First-principles data

We ran r2SCAN+U on B₃LaMn₄O₁₀ (Cm) and found that its M_tot is 0.00 μB per formula unit. When F₆PtZn (R3̄) is calculated with r2SCAN, the M_tot is 0.00 μB per formula unit. When CoH₂Na₂O₆P₂ (P2₁2₁2₁) is calculated with r2SCAN+U, the M_tot is 0.00 μB per formula unit. When BaFLiSe (P4/nmm) is calculated with HSE06, the M_tot is 0.00 μB per formula unit. We ran r2SCAN on Mn₄S₃Se₂ (C2/m) and found that its M_tot is 0.00 μB per formula unit. We ran r2SCAN+rVV10 on Ru2SO6 (P-1) and found that its M_tot is 0.10 μB per formula unit. We ran HLE16 on CrAlF6 (R-3) and found that its M_tot is 3.00 μB per formula unit. When CrPt3Zn2 (P4/mmm) is calculated with PBE, the M_tot is 0.00 μB per formula unit.